Computed values

face-centered cubic Al
functional: rVV10
conventional cell volume (4 atoms): 65.48 Å³

Ba2Mg2Ag2AlGa (Pm)
functional: r²SCAN
unit cell volume (8 atoms): 231.7 Å³

CdCl2-type CdBr2 (R-3m)
functional: PBE+D3(BJ)
cell volume V (hexagonal axes): 261.0 Å³
number of formula units Z: 3

ZnSiPAs (Cc)
functional: MACE-MPA-0 (machine-learned potential)
unit cell volume (16 atoms): 333.0 Å³

Ti3CN2 (P-3m1)
functional: PBEsol
unit cell volume: 57.02 Å³
number of formula units Z: 1

Pb3Zr2TiO9 (P3m1)
functional: r2SCAN+rVV10
cell volume V: 206.5 Å³
number of atoms in the cell: 15

MgGeSi2N4 (I-4)
functional: PET-OMat-S (machine-learned potential)
volume of the conventional unit cell: 186.5 Å³
number of atoms in the cell: 16
volume per atom: 11.66 Å³

Y3SiSe2 (I4/mmm)
functional: PBEsol
unit cell volume: 281.4 Å³
number of formula units Z: 2
volume per atom: 23.45 Å³

Au2S (Pn-3m)
functional: MACE-MPA-0 (machine-learned potential)
cell volume: 150.8 Å³
number of atoms in the cell: 6
volume per atom: 25.13 Å³

Cd2Zn5O7 (R3m)
functional: PET-MAD-S 1.6 (machine-learned potential)
unit cell volume (hexagonal axes): 542.6 Å³
number of formula units Z: 3
volume per atom: 12.92 Å³

Tl3HoSc2Te6 (C2/m)
functional: r2SCAN+rVV10
cell volume (Z = 2): 767.0 Å³
volume per atom: 31.96 Å³

La16TbIr15O48 (P-1)
functional: r²SCAN
unit-cell volume: 1030 Å³
number of atoms in the cell: 80
volume per atom: 12.88 Å³

simple cubic Bi (Pm-3m)
functional: SevenNet-l3i5 (machine-learned potential)
volume of the unit cell (1 atom): 35.18 Å³

SrMgH4 (Cmc21)
functional: PBE
unit cell volume (24 atoms): 301.5 Å³

Cs2UCl6 (P-3m1)
functional: PET-OMat-S (machine-learned potential)
unit-cell volume: 319.8 Å³
number of formula units Z: 1

In5PAs2Sb2 (R3m)
functional: PET-OMat-S (machine-learned potential)
cell volume V (hexagonal axes): 951.4 Å³
number of formula units Z: 3

IrSiTe (P21/c)
functional: r2SCANh
unit cell volume (Z = 4): 230.8 Å³

Hf2ZrMoC4 (C2/m)
functional: PET-OMat-S (machine-learned potential)
volume of the unit cell (16 atoms): 192.0 Å³

NiSi2 (Fm-3m)
functional: vdW-DF-cx
cell volume (Z = 4): 160.7 Å³

MgZnTe2 (P-4m2)
functional: r²SCAN
unit cell volume: 248.8 Å³
number of formula units Z: 2

HfSe2 (Fm-3m)
functional: LDA
volume of the unit cell (Z = 4): 264.6 Å³

ramsdellite TiO2 (Pnma)
functional: PET-OMat-S+D3(BJ) (machine-learned potential)
unit-cell volume: 134.5 Å³
number of formula units Z: 4

WPt3 (P63/mmc)
functional: PBEsol
unit-cell volume (Z = 2): 120.6 Å³

InP (P63/mmc)
functional: GFN1-xTB (tight binding)
conventional cell volume: 82.35 Å³
number of formula units Z: 2

PdPt5Ag2 (P2/m)
functional: r²SCAN
cell volume V (8 atoms): 124.7 Å³
volume per atom: 15.59 Å³

Hg2ZnCdTe4 (I-42m)
functional: PBEsol
volume of the unit cell: 523.4 Å³
number of formula units Z: 2

TaMn2 (P63/mmc)
functional: PBEsol
volume of the conventional unit cell: 152.1 Å³
number of formula units Z: 4
volume per atom: 12.67 Å³

YSiO (P4/nmm)
functional: r²SCAN
unit-cell volume (Z = 2): 107.3 Å³

LaAuS2 (R-3m)
functional: r²SCAN
unit-cell volume (hexagonal axes): 374.2 Å³
number of atoms in the cell: 12

Pb3ZrTiSnO9 (Cm)
functional: MACE-MPA-0 (machine-learned potential)
cell volume V: 434.3 Å³
number of atoms in the cell: 30

Na2LaSiO4F (I4/mcm)
functional: PBEsol
unit cell volume (Z = 4): 428.4 Å³

AuAg (P-6m2)
functional: PET-OMat-S (machine-learned potential)
cell volume: 35.74 Å³
number of formula units Z: 1